DFT results

barium nickel oxide (Ba4NiO5) [P4/nmm] was studied in DFT-r2SCAN, where its magnetic moment equals 0.00 μB/formula unit.

sodium neodymium selenide (NaNdSe2) [R-3m] was studied in DFT-r2SCAN (remark: other calculations of this phase find no net moment), where its magnetic moment equals 3.0 μB/formula unit.

Within r2SCAN+rVV10, K2S (dipotassium sulfide) [P-62m] is found to have a magnetic moment of 0.00 μB/formula unit.

Within DFT-PBE, Ag2PdCl4 (silver tetrachloropalladate(II)) [Cmce] is found to have a magnetic moment of 0.00 μB/formula unit.

ScTaRu2 [Fm-3m] was studied in DFT-r2SCAN, where its magnetic moment equals 0.00 μB/formula unit.

PoO2 [Fm-3m] was studied in r2SCANh, where its magnetic moment equals 0.00 μB/formula unit.

Within DFT-HSE06, NiGeTeO6 [P312] is found to have a magnetic moment of 0.00 μB/formula unit.

Cr(OH)Cl2·H2O [Cm] was studied in r2SCAN+U+rVV10, where its magnetic moment equals 3.00 μB/formula unit.